{"formula": "Ge-II", "xc": "PET-OMAD-S (machine-learned potential)", "unit cell volume (4 atoms) [Å³]": 73.27}
{"formula": "monoclinic Sr3Rb2I8", "sg": "C2/m, No. 12", "xc": "r2SCAN", "volume of the conventional unit cell [Å³]": 1374, "number of formula units Z": 2}
{"formula": "tetragonal AgLaOTe", "sg": "P4/mmm, No. 123", "xc": "r2SCAN", "volume of the conventional unit cell (Z = 4) [Å³]": 364.3}
{"formula": "rhombohedral Ag2AlBZrO6", "sg": "R3m, No. 160", "xc": "PBE", "unit cell volume (hexagonal axes, 33 atoms) [Å³]": 443.9}
{"formula": "cubic BiAuHg2", "sg": "F-43m, No. 216", "xc": "PBEsol", "unit cell volume [Å³]": 367.7, "number of atoms in the cell": 16}
{"formula": "Cd2SeTe", "sg": "P4/nmm", "xc": "PBEsol", "cell volume V [Å³]": 196.9, "number of formula units Z": 2}
{"formula": "Sc2MgTiC", "sg": "P4/mmm", "xc": "r2SCAN", "volume of the conventional unit cell [Å³]": 90.50, "number of formula units Z": 1}
{"formula": "orthorhombic Cu2GeTe3", "sg": "Imm2, No. 44", "xc": "LDA", "unit cell volume (12 atoms) [Å³]": 311.5}